Calculated properties

Rh₂NiSn (#225) by r2SCAN => unit cell volume (16 atoms) 231.4 Å³
TiGe (#194) by LDA => volume of the unit cell 81.02 Å³, number of formula units Z 2